Calculated properties

formula	symmetry	theory	result
ordered SrTe0.5Se0.5	R-3m	r2SCAN+rVV10	entropy of lattice vibrations at 50 K 12.6 J/(mol K); entropy of lattice vibrations at 100 K 35.6 J/(mol K); entropy of lattice vibrations at 200 K 66.4 J/(mol K); entropy of lattice vibrations at 298 K 85.6 J/(mol K); entropy of lattice vibrations at 600 K 120.0 J/(mol K); entropy of lattice vibrations at 1000 K 145.4 J/(mol K)
Ag-Zn-Al compound Ag6Zn2Al3	R-3m	r2SCAN	E above hull 39 meV per atom; E_coh 2.83 eV atom⁻¹; electronic DOS g(EF) 0.30 per eV per atom; band value of the electronic specific heat coefficient 7.7 mJ/(mol K²); density ρ 7.97 g/cm³